DFT results

Crystal  Symmetry  Functional  Result
MoSiC2  P-4m2, tetragonal  PBE  unit cell volume (4 atoms) 47.43 Å³
NaCuSi  Pnma, orthorhombic  r2SCAN  unit cell volume 193.7 Å³; number of atoms in the cell 12